First-principles data

EAM (force field) run on CuAl8 (space group #139) finished: unit cell volume = 290.0 Å³, number of atoms in the cell = 18, volume per atom = 16.11 Å³
r2SCAN+rVV10 run on Cs2RbAgCl5 (space group Cmc21) finished: unit cell volume (Z = 4) = 1168 Å³
DFT (r2SCAN) run on Sr2VS4 (space group #139) finished: unit cell volume (14 atoms) = 318.6 Å³
optB86b-vdW run on Sc2ZrGa (space group #123) finished: unit cell volume (Z = 1) = 83.20 Å³, volume per atom = 20.80 Å³